Simulation summary

We ran r²SCAN+rVV10 on Tl2Mg2Te3 (space group #166) and found that its volume of the unit cell (hexagonal axes, Z = 3) is 635.0 Å³.

When Dy2PtAl6Si4 (space group R-3m) is calculated with GGA-PBE, the unit cell volume (hexagonal axes, 39 atoms) is 763.2 Å³.

We ran HISS+SOC on Sc4AsS4 (space group #87) and found that its cell volume V (Z = 2) is 360.6 Å³.

We ran r²SCAN+rVV10 on Ca2Ag2SeTeF2 (space group #99) and found that its conventional cell volume is 153.8 Å³, its number of formula units Z is 1 and its volume per atom is 19.22 Å³.

We ran PET-MAD-S 1.6 (machine-learned potential) on orthorhombic NiGe (space group #62) and found that its unit-cell volume (Z = 4) is 106.4 Å³ and its volume per atom is 13.30 Å³.

We ran GGA-PBEsol on Ir3Pb7 (space group Im-3m) and found that its cell volume V (40 atoms) is 936.3 Å³.

When IrPtAg3Al5 (space group #99) is calculated with MACE-MPA-0 (machine-learned potential), the volume of the conventional unit cell is 156.2 Å³ and the number of atoms in the cell is 10.

We ran r²SCAN on AuRhSnSe3 (space group #63) and found that its cell volume V is 552.0 Å³, its number of atoms in the cell is 24 and its volume per atom is 23.00 Å³.

We ran r²SCAN on WFe2Rh5 (space group #139) and found that its unit-cell volume (Z = 2) is 217.9 Å³ and its volume per atom is 13.62 Å³.

We ran r²SCAN+SOC on Zr3TaC2 (space group #164) and found that its volume of the conventional unit cell is 196.0 Å³ and its number of atoms in the cell is 12.

We ran DFT-LDA on MgZrIrNi (space group #216) and found that its unit cell volume is 241.4 Å³ and its number of atoms in the cell is 16.

When CdSnN2 (space group #160) is calculated with GGA-PBEsol, the cell volume (hexagonal axes) is 189.0 Å³ and the number of atoms in the cell is 12.

When Ta3Ti2CN4 (space group P-6m2) is calculated with PET-OMat-S (machine-learned potential), the volume of the unit cell (10 atoms) is 106.9 Å³ and the volume per atom is 10.69 Å³.

We ran vdW-DF-C09 on ZrCu2Zn (space group Fm-3m) and found that its conventional cell volume (16 atoms) is 226.2 Å³.

We ran r²SCAN on LiIrTe2 (space group #164) and found that its unit cell volume (Z = 1) is 88.11 Å³.

We ran GGA-PBEsol on Ta4WMo3 (space group #47) and found that its cell volume V is 130.5 Å³ and its number of formula units Z is 1.

We ran r²SCAN on Sr2FeBiO6 (space group #123) and found that its unit cell volume (10 atoms) is 136.0 Å³ and its volume per atom is 13.60 Å³.

We ran GGA-PBEsol on PdAgO2 (space group #194) and found that its volume of the unit cell (8 atoms) is 105.4 Å³.

We ran r²SCAN on Mn4CoGaN2 (space group #187) and found that its unit cell volume (8 atoms) is 91.28 Å³.

When KNa2P (space group #225) is calculated with r²SCAN, the volume of the unit cell (16 atoms) is 368.1 Å³ and the volume per atom is 23.00 Å³.

We ran r²SCAN on CaRhF7 (space group #2) and found that its unit cell volume (18 atoms) is 244.6 Å³.

We ran GGA-PBE on SrFeSiO2 (space group P4/mmm) and found that its cell volume V (Z = 1) is 75.57 Å³.

We ran GGA-PBE on NaInTe2 (space group #122) and found that its unit-cell volume is 635.0 Å³ and its number of formula units Z is 4.

We ran DFT-LDA on WTiS2Te2 (space group #187) and found that its cell volume V is 122.4 Å³ and its number of formula units Z is 1.